First-principles data

Q: What does r²SCAN give for tetragonal CaPd12Bi3 in P4/mmm, tetragonal?
A: The average volume per atom is 17 Å³/atom.

Task: estimate the r²SCAN result for Sr2AuIn in Amm2.
Answer: formation enthalpy -0.6 eV atom⁻¹